Simulation summary

DFT-r2SCAN run on trigonal F9Ga2In [P321, No. 150] finished: band gap pressure coefficient = 55.0 meV/GPa, calculated band gap volume deformation potential = -1.04 eV, calculated hydrostatic deformation potential of the lowest direct gap (dE/d ln V) = -0.40 eV, bulk modulus of elasticity = 18.9 GPa
HSE06+SOC run on YAg3Te3 [R-3] finished: intrinsic σ/τ along the a axis at 900 K = 0.00052 ×10¹⁸ per Ω m s, undoped conductivity σ along lattice vector c divided by scattering time τ at 900 K = 0.00059 ×10¹⁸ per Ω m s
DFT-HSE06 run on NiTa2F12 [P-1] finished: largest on-site spin moment = 1.811 Bohr magnetons
DFT (LDA) run on tetragonal CuGa3Y2Zn4 [P-4m2, No. 115] finished: electronic DOS in a window of about ±0.2 eV centered on the Fermi energy = 0.330 states/eV per atom